AlPdY₄ (F4̄3m); r²SCAN; EFG Vzz (Pd): 14.8 ×10²¹ V/m²; quadrupole asymmetry parameter for palladium: 0.00; Pd quadrupolar coupling constant CQ (absolute value): 237 MHz; highest NQR transition frequency for Pd: 71.1 MHz; EFG Vzz (Al): 1.44 ×10²¹ V/m²; quadrupole asymmetry parameter for aluminum: 0.00
cubic InP (110)/rhombohedral MgTiO₃ (101̄4) interface; r²SCAN+rVV10; work of separation (WoS): 0.70 J m⁻²; closest atomic contact across the interface: 2.16 Å; interface dipole barrier: 0.35 eV